Simulation summary

Crystal; Symmetry; Method; Strongest IR peak position [1/cm]; Integrated intensity of the strongest infrared absorption band [km/mol]; Summed IR intensity ΣI_IR [km/mol]; ωLO,max [1/cm]
ZnInGaTe2Se2; C2; r2SCAN+rVV10 and r2SCAN; 198; 234; 1186; 250
CdBeTe2; I-42d; r2SCAN+rVV10 and r2SCAN; 434; 523; 1112; 453
Ca3SbBO3; P6_3/mmc; r²SCAN; 1273; 2975; 5984; 1313
TlHgAsS3; Cmce; r2SCAN+rVV10 and r2SCAN; 312; 298; 1795; 383
Ba2Ca2BiSbSe; I4mm; r2SCAN+rVV10 and r2SCAN; 71; 622; 1920; 349
Be3Mn4Si3O12S; P-43n; r2SCAN+U and HSE06; 913; 4580; 15982; 1025
SnIr2S5; P2/m; r2SCAN+rVV10 and r2SCAN; 315; 210; 1239; 425
Nb2FePtSn2; I-42d; r²SCAN; 269; 1922; 4832; 312
Rb2AgI3; Pnma; r2SCAN+rVV10 and r2SCAN; 87; 47.1; 230; 121
SrFe2(P2O7)2; P-1; r2SCAN+U and HSE06; 993; 3329; 19659; 1276
FeAsP; Pmn2_1; r²SCAN; 304; 1138; 3010; 486
MgBeTe2; P-4m2; r2SCAN+rVV10 and r2SCAN; 367; 929; 1548; 468
BiSc3S6; P2_1/m; r²SCAN; 169; 1297; 8912; 385
MgGa2Te2Se2; C2; r2SCAN+rVV10 and r2SCAN; 236; 321; 1545; 299
C6H12CaO14P2; P-1; r2SCAN+rVV10 and r2SCAN; 2911; 7212; 30244; 3624
LaTaO4; Cmc21; r²SCAN; 155; 1823; 8635; 851
CdAs2O6; P-31m; r²SCAN; 534; 2984; 5951; 773
Ba2Ag2CoO2Se2; I4/mmm; r2SCAN and PBEsol+U; 233; 2460; 4232; 394
wurtz-stannite Cu2CdSiSe4; -; r²SCAN; 384; 342; 1370; 423